Calculated properties

Compound & Symmetry & Theory & Interband ε$_2$ at 3 eV & Interband ε$_2$ at 5 eV \\
\hline
niobium disulfide & R$\bar{3}$m, #166 & r2SCAN+rVV10 & 2.3 & 9.8 \\
PtNbB & Cmcm, #63 & DFT-r2SCAN & 20 & 10 \\